r²SCAN predicts that recoil-free γ-ray resonance absorption by tin-119 in MgRhPdSn [No. 216] has a chemical isomer shift of tin relative to SnO2 or CaSnO3 of 1.29 mm/s and a quadrupole splitting ΔE_Q of Sn of 0.00 mm/s. r²SCAN gives recoil-free γ-ray resonance absorption by tin-119 in Sc4Ag3Sn [No. 123] a chemical isomer shift of tin relative to SnO2 or CaSnO3 of 1.82 mm/s, a quadrupole splitting ΔE_Q of Sn of 0.11 mm/s, a principal EFG component V_zz at the Sn site of -1.33 ×10²¹ V/m² and a quadrupole asymmetry parameter for tin of 0.00. r²SCAN gives recoil-free γ-ray resonance absorption by tin-119 in Mg2In9Sn [No. 123] a chemical isomer shift of tin relative to SnO2 or CaSnO3 of 2.91 mm/s, a quadrupole splitting ΔE_Q of Sn of -0.37 mm/s, a principal EFG component V_zz at the Sn site of 4.48 ×10²¹ V/m² and a quadrupole asymmetry parameter for tin of 0.00. r²SCAN predicts that recoil-free γ-ray resonance absorption by tin-119 in Cu2CoSn3S8 [No. 166] has a chemical isomer shift of tin relative to SnO2 or CaSnO3 of 1.40 mm/s, a quadrupole splitting ΔE_Q of Sn of 0.36 mm/s, a principal EFG component V_zz at the Sn site of 3.78 ×10²¹ V/m² and a quadrupole asymmetry parameter for tin of 1. r²SCAN predicts that recoil-free γ-ray resonance absorption by tin-119 in Mg2CuAu4Sn [No. 166] has a chemical isomer shift of tin relative to SnO2 or CaSnO3 of 2.07 mm/s, a quadrupole splitting ΔE_Q of Sn of -0.41 mm/s, a principal EFG component V_zz at the Sn site of 4.91 ×10²¹ V/m² and a quadrupole asymmetry parameter for tin of 0.00. r²SCAN gives recoil-free γ-ray resonance absorption by tin-119 in LaYRh4Sn2 [No. 187] a chemical isomer shift of tin relative to SnO2 or CaSnO3 of 1.62 mm/s, a quadrupole splitting ΔE_Q of Sn of -1.20 mm/s, a principal EFG component V_zz at the Sn site of 14.5 ×10²¹ V/m² and a quadrupole asymmetry parameter for tin of 0.00. r²SCAN+rVV10 predicts that the 119Sn Mössbauer spectrum of Y5SnBi4 [I4/m] has a chemical isomer shift of tin relative to SnO2 or CaSnO3 of 1.93 mm/s, a quadrupole splitting ΔE_Q of Sn of -0.17 mm/s, a principal EFG component V_zz at the Sn site of 2.11 ×10²¹ V/m² and a quadrupole asymmetry parameter for tin of 0.00. r²SCAN gives recoil-free γ-ray resonance absorption by tin-119 in Sc4SnBiN [No. 63] a chemical isomer shift of tin relative to SnO2 or CaSnO3 of 1.74 mm/s, a quadrupole splitting ΔE_Q of Sn of 0.22 mm/s, a principal EFG component V_zz at the Sn site of -2.70 ×10²¹ V/m² and a quadrupole asymmetry parameter for tin of 0.07. r²SCAN gives recoil-free γ-ray resonance absorption by tin-119 in LaNi2Sn2 [No. 139] a chemical isomer shift of tin relative to SnO2 or CaSnO3 of 1.73 mm/s, a quadrupole splitting ΔE_Q of Sn of -1.12 mm/s, a principal EFG component V_zz at the Sn site of 13.6 ×10²¹ V/m² and a quadrupole asymmetry parameter for tin of 0.00. r²SCAN predicts that recoil-free γ-ray resonance absorption by tin-119 in In5Ga6Sn [No. 12] has a chemical isomer shift of tin relative to SnO2 or CaSnO3 of 2.70 mm/s, a quadrupole splitting ΔE_Q of Sn of -0.48 mm/s, a principal EFG component V_zz at the Sn site of 5.75 ×10²¹ V/m² and a quadrupole asymmetry parameter for tin of 0.18. r²SCAN predicts that recoil-free γ-ray resonance absorption by tin-119 in Fe4Pd15Sn [No. 123] has a chemical isomer shift of tin relative to SnO2 or CaSnO3 of 1.64 mm/s, a quadrupole splitting ΔE_Q of Sn of -0.04 mm/s, a principal EFG component V_zz at the Sn site of 0.48 ×10²¹ V/m² and a quadrupole asymmetry parameter for tin of 0.00.